Computed values

At the r²SCAN level, Ag2AlBO4 (No. 82) (300 K) shows a median mean free path of heat carriers of 5.4 nm, a median phonon group velocity (heat-carrying modes) of 2.4 km s⁻¹ and a median heat-carrier lifetime of 4.1 ps.
According to r²SCAN+rVV10, Mg2Al2Te2Se3 (P-3m1) has a formation energy from the elements of -1.0 eV/atom.
According to HSE06+BSE, the (100) surface of CaPtH4 (Immm) (3.9 Å film) has an electron–hole binding energy of the lowest direct excitonic state of 1.533 eV and an excitation energy of the lowest-lying bright excitonic state of 2.245 eV.
At the r²SCAN+rVV10 level, the (11-23) surface plane of K2Si (No. 166) shows a γ_surf of 0.3 J/m^2.
According to r²SCAN, Na2PaTiS4 (No. 10) has a V_zz at the Ti nucleus of -4.23 ×10²¹ V/m², a Ti-site field-gradient asymmetry parameter of 0.08, an absolute value of eQV_zz/h at the titanium nucleus of 25.3 MHz and a maximum titanium nuclear quadrupole resonance (NQR) frequency of 5.41 MHz.
At the r²SCAN+U shifted to the HSE06 gap level, GaCrF4 (No. 15) shows a refractive index at 589 nm in a direction 20° from the a axis of 1.87, a refractive index along the b axis at 589 nm of 1.89 and a 589 nm refractive index for polarization 36° off the c-axis of 1.90.
At the HSE06 level, K3NaCu2H6 (No. 164) shows a calculated minimum direct energy gap of 2.74 eV and a calculated electronic band gap E_g with SOC included of 2.61 eV.
At the r²SCAN+rVV10 shifted to the HSE06 gap level, CmHCl2 (No. 160) shows an ordinary refractive index at 589 nm of 2.05 and an index of refraction for c-polarized light (589 nm) of 1.91.
According to GGA-PBEsol, ZnGaAlS2O2 (No. 5) has a bulk modulus B of 68 GPa.
According to r²SCAN, Gd2O2(SeO4) (No. 121) has an E_hull of 71 meV atom⁻¹, a cohesive energy per atom of 5.51 eV/atom and a density of 6.44 g/cm3.
At the r²SCAN+U level, HgCdNiF6 (No. 163) shows a density of states effective mass for electrons of 0.49 m_e, a N_c at 300 K of 8.5e+18 cm⁻³, an energy offset of the next same-spin conduction band of 1.38 eV, a hole effective mass m_h* of 14 m_e, a density of states effective mass of holes of 14 m_e and a N_v at 300 K of 1.3e+21 cm⁻³.
At the r²SCAN+U level, SrMgCr(PO4)2 (No. 2) shows a volume per atom of 12 A^3/atom.
At the r²SCAN level, the 99Ru Mössbauer spectrum of V2RuPd6 (C2/m) shows a Ru Mössbauer isomer shift with respect to ruthenium metal of -0.11 mm/s, a quadrupole coupling eQV_zz at the Ru site of -0.35 mm/s, a V_zz at the Ru nucleus of -4.53 ×10²¹ V/m² and a Ru-site field-gradient asymmetry parameter of 0.01.
At the r²SCAN level, half-Heusler LuNiSb (F-43m) (at 600 K) shows a cubic anharmonic force as a percentage of the harmonic force at classical thermal displacements of 19, a percentage share of four-phonon interactions in the scattering of heat-conducting phonons of 10 and a tunnelling contribution as a percentage of thermal conductivity of 1.
According to r²SCAN, Rb3Cu2MgCl9 (No. 164) has a cohesive energy per atom of 3.19 eV/atom and a density of 3.39 g/cm3.
According to optPBE-vdW, TiNi2P2 (I4/mmm) (on the lattice of ScNi2P2) has a density of states within about 0.2 eV of the Fermi energy of 0.541 states/eV per atom.
At the PBEsol+D3(BJ) level, CBrN (No. 129) (under an applied pressure of 1 GPa) shows a calculated direct band gap of 5.169 eV.
At the r²SCAN level, Ba3AuIn (Fmmm) shows an imaginary part of the interband dielectric function at 0.5 eV of 46, an imaginary part of the interband dielectric function at 0.75 eV of 42, an imaginary part of the interband dielectric function at 1 eV of 29, an imaginary part of the interband dielectric function at 1.25 eV of 21, an imaginary part of the interband dielectric function at 1.5 eV of 15 and an imaginary part of the interband dielectric function at 2 eV of 11.
According to GGA-PBEsol, Pt3Pd2 (P-3m1) has a density of states within about 0.2 eV of the Fermi energy of 1.804 states/eV per atom, a G_H of 66.93 GPa, a Young's modulus (Voigt–Reuss–Hill average) of 184.6 GPa, a single-crystal elastic constant C11 of 387.3 GPa, a single-crystal elastic constant C12 of 207.4 GPa and a single-crystal elastic constant C13 of 186.3 GPa.
According to GFN1-xTB (tight binding), ordered Bi2S0.5Se2.5 (No. 8) has a bulk modulus B of 45 GPa.
At the r²SCAN level, the (110) surface plane of Zn2SnGeP4 (No. 82) (outermost layer ZnSnP2, subsurface P, from the bulk band edges) shows a surface ionization energy of 5.3 eV.
According to MACE-MPA-0 (machine-learned potential), Nb2GaC MAX phase (P63/mmc) (-0.75% biaxial strain in the (0001) plane) has a strain energy of 1.377 meV atom⁻¹ and a mean in-plane stress σ_∥ (positive = tensile) of -2.018 GPa.
According to PBEsol+DMFT, Y2Co5As2 (No. 123) (at the lattice parameters of Y2Co5P2) has a largest long-lived d-shell local moment in the paramagnetic state of 0.562 Bohr magnetons, a maximum equal-time d-shell moment of 1.480 Bohr magnetons and a quasiparticle mass renormalisation of 1.698.
According to HSE06, MgMnC2O6 (R-3) (-1.5% biaxial strain in the (10-10) plane) has a min. optical phonon freq. at Γ (imag. as negative) of 176.3 cm^-1.
According to HSE06, a carbon substitutional on oxygen (C_O) in benitoite-type BaSi4O9 (6k position, fractional coordinates 0.4, 0.26, 0.25) (remark: further charges may be stable) has an emission bandwidth at 300 K for electron capture by a center of charge 0 of 0.85 eV.
At the LAK level, PdIn (Pm-3m) (+3% biaxial strain in the (111) plane) (remark: doubtful) shows a Fermi velocity averaged over the Fermi surface of 10.18 10⁵ m/s and a strain energy of 15.25 meV atom⁻¹.
At the r²SCAN level, the (100) surface plane of Fe8Al (No. 139) (outermost layer Fe2Al, subsurface 3 Fe and, on the other side, outermost layer 3 Fe, subsurface 3 Fe) shows an average surface energy of 2.26 J/m^2 and an average tensile surface stress (τ_11 + τ_22)/2 of 2.0 N/m.
According to r²SCAN+rVV10, tetragonal Cu2CdGeSe4(001) with a hexagonal MoSe2(0001) overlayer has an ideal work of separation of 0.335 J/m^2, a shortest nearest-neighbour distance across the interface of 2.53 Å and an interface dipole potential of -0.272 eV.
At the r²SCAN+U level, NiMnO(BO3) (No. 7) shows a bulk modulus B of 163 GPa.
At the GGA-PBEsol level, Cs4BiSbO5 (No. 8) shows a photon energy at which the absorption coefficient reaches 10 μm⁻¹ of 2.904 eV, a spectral reflectance at 589 nm of 13.17 %, an index of refraction at 589 nm of 2.139, an extinction coefficient at 589 nm of 0.000, an index of refraction at 193 nm of 1.987 and an extinction coefficient at 193 nm of 0.834.
At the HSE06 level, Co on Hf's site in amorphous HfAl2O5 (mean over sites) (remark: this method missed its lab check; a learned potential made the glass; only 1 of 6 sites gave a value) shows a vertical (Franck–Condon) -1 → 0 transition level above the VBM of 0.01 eV, a -1 → 0 charge transition level below the conduction band bottom, atoms fixed in the relaxed structure of charge state -1 of 5.52 eV, a vertical (Franck–Condon) -2 → -3 transition level above the VBM of 6.75 eV and a -2 → -3 charge transition level below the conduction band bottom, atoms fixed in the relaxed structure of charge state -2 of -0.77 eV.
According to r²SCAN, ScInO3 (No. 194) has an averaged Sc self-IFC of 327 N/m, an averaged In self-IFC of 211 N/m and an averaged O self-IFC of 185 N/m.